Computed values

When Pd8La3Ca (R3m) is calculated with r2SCAN meta-GGA, the average atomic basin volume of calcium from Bader analysis is 13.5 Å3, the average atomic basin volume of lanthanum from Bader analysis is 21.1 Å3 and the average atomic basin volume of palladium from Bader analysis is 19.9 Å3.
We ran r2SCAN meta-GGA on AgAs3O8 (C2/m) and found that its average atomic basin volume of silver from Bader analysis is 20.9 Å3, its average atomic basin volume of arsenic from Bader analysis is 7.3 Å3 and its average atomic basin volume of oxygen from Bader analysis is 14.2 Å3.
We ran r²SCAN+U on MnBaF4 (Cmc21) and found that its average atomic basin volume of barium from Bader analysis is 24.2 Å3, its average atomic basin volume of manganese from Bader analysis is 10.0 Å3 and its average atomic basin volume of fluorine from Bader analysis is 15.4 Å3.
When CdPt2Si (Pmmn) is calculated with r2SCAN meta-GGA, the average atomic basin volume of platinum from Bader analysis is 21.6 Å3, the average atomic basin volume of cadmium from Bader analysis is 18.2 Å3 and the average atomic basin volume of silicon from Bader analysis is 8.8 Å3.